At the optB86b-vdW level, tetragonal TlInSe$_2$ (I4/mcm, #140) shows a volume of the unit cell (16 atoms) of 448.3 Å³ and a volume per atom of 28.02 Å³.
According to DFT-PBEsol, Cs2TeBr6 (I4/mmm) has a unit cell volume of 642.8 Å³ and a number of atoms in the cell of 18.
At the DFT-PBE level, ordered Zn$_{0.5}$Cd$_{0.5}$S$_{0.25}$Se$_{0.25}$Te$_{0.5}$ (Pmm2, #25) shows a unit cell volume (8 atoms) of 228.7 Å³.
At the WC level, ordered SnPbS$_{1.5}$Se$_{0.5}$ (Pmmm, #47) shows a unit cell volume of 207.6 Å³ and a number of atoms in the cell of 8.
At the DFT-r2SCAN level, YMoFe$_{11}$ (Imm2, #44) shows a volume of the unit cell (26 atoms) of 347.9 Å³.
According to DFT-PBEsol, ordered BaHf$_{0.5}$Zr$_{0.5}$P$_2$ (P2/m, #10) has a unit-cell volume of 189.5 Å³ and a number of atoms in the cell of 8.
According to r2SCAN+D4, C$_3$H$_6$S$_3$ (Pmn2$_1$, #31) has a volume of the conventional unit cell of 272.6 Å³ and a number of atoms in the cell of 24.
At the r2SCAN+D3(BJ)-ATM level, Ba$_3$Lu$_2$O$_6$ (I4/mmm, #139) shows a cell volume of 392.5 Å³ and a number of formula units Z of 2.
According to DFT-r2SCAN, β-Zr$_2$N$_2$S has a conventional cell volume of 145.9 Å³, a number of formula units Z of 2 and a volume per atom of 14.59 Å³.
According to GFN1-xTB (tight binding), SnSi$_5$C$_6$ (C222, #21) has a cell volume V of 277.1 Å³ and a number of atoms in the cell of 24.
According to PET-OMAD-S (machine-learned potential), SnGe2C (P-6m2) has a unit-cell volume (Z = 2) of 153.4 Å³.
According to HSE06+D3, NaCl-type YbSe has a conventional cell volume (Z = 4) of 198.4 Å³.
At the DFT-r2SCAN level, RhGeTe (P2$_1$/c, #14) shows a volume of the unit cell of 241.3 Å³, a number of formula units Z of 4 and a volume per atom of 20.11 Å³.
At the r2SCAN+U level, Mn5(HPO4)2(PO4)2·4H2O (C2/c) shows a conventional cell volume of 1518 Å³, a number of formula units Z of 4 and a volume per atom of 9.730 Å³.
At the PBEsol+D3(BJ) level, CsIO$_3$ (R3m, #160) shows a volume of the conventional unit cell (hexagonal axes, 15 atoms) of 276.9 Å³.
At the DFT-r2SCAN level, HfMo$_3$O$_6$ (C2, #5) shows a cell volume V (160 atoms) of 1918 Å³.
At the DFT (LDA) level, Sr$_2$Au$_2$Bi (P4/mbm, #127) shows a volume of the conventional unit cell (10 atoms) of 269.7 Å³ and a volume per atom of 26.97 Å³.
According to vdW-DF-C09, TaPt5 (C2/m) has a cell volume of 184.2 Å³ and a number of formula units Z of 2.
According to PET-OMAD-S (machine-learned potential), γ-TiAl has a cell volume of 31.55 Å³ and a number of atoms in the cell of 2.
According to PET-OMat-S (machine-learned potential), Ta2RuCoSi2 (R-3m) has a unit-cell volume (hexagonal axes, 18 atoms) of 293.8 Å³.
According to mBEEF, TiAlPt$_{10}$P$_2$ (I4/mmm, #139) has a unit-cell volume (28 atoms) of 406.4 Å³ and a volume per atom of 14.52 Å³.
According to DFT-r2SCAN, In$_6$BAsP$_2$Sb$_4$ (Cm, #8) has a volume of the unit cell of 799.7 Å³ and a number of atoms in the cell of 28.
According to BEEF-vdW, Mn$_2$Pt$_3$Zn (P$\bar{3}$m1, #164) (remark: not the ground state) has a conventional cell volume of 183.0 Å³, a number of atoms in the cell of 12 and a volume per atom of 15.25 Å³.
According to optB88-vdW, AtBr2Cl (Cmc21) has a unit-cell volume of 538.0 Å³ and a number of formula units Z of 4.